First-principles data

| Crystal | Space group | Functional | Result |
|---|---|---|---|
| NbCrPd6 | P4/mmm | r²SCAN | states at the Fermi level 0.41 per eV per atom |
| TaWTcC2N | Amm2 | r²SCAN | energy of formation -0.46 eV per atom |
| SrGa2As2 | P63/mmc | HSE | theoretical band gap 0.36 eV |
| LaCrSbO6 | Cc | r2SCAN+U | volume 13.3 Å³ per atom |